formula & space group & functional & result \\
\hline
Ga$_{5}$As$_{4}$Sb & I$\bar{4}$m2, no. 119 & DFT (r2SCAN) & average linear CTE at 300 K 5.927 ppm/°C; Grüneisen constant γ at 300 K 0.745; isobaric heat capacity at 300 K 234.1 J/(mol K); entropy at 298.15 K 340.2 J/(mol K) \\
Au6InGa & P4/mmm & DFT (r2SCAN) & distance to the convex hull 66 meV atom⁻¹; cohesive energy of the solid 3.29 eV per atom; N(E$_{F}$) 0.31 per eV per atom; unenhanced Sommerfeld coefficient γ 5.92 mJ/(mol K²); density 15.95 g cm⁻³; SOC-corrected formation energy -0.063 eV per atom \\
Yb$_{4}$Bi$_{3}$ & I$\bar{4}$3d, no. 220 & r2SCAN+rVV10 & distance to the convex hull 0.0 meV atom⁻¹; cohesive energy of the solid 3.44 eV per atom; N(E$_{F}$) 2.06 per eV per atom; unenhanced Sommerfeld coefficient γ 33.95 mJ/(mol K²); density 10.45 g cm⁻³; SOC-corrected formation energy -1.043 eV per atom \\
Ba$_{2}$Rh$_{2}$In & C2/c, no. 15 & DFT (r2SCAN) & distance to the convex hull 0.0 meV atom⁻¹; cohesive energy of the solid 3.89 eV per atom; N(E$_{F}$) 0.49 per eV per atom; unenhanced Sommerfeld coefficient γ 5.80 mJ/(mol K²); density 7.34 g cm⁻³ \\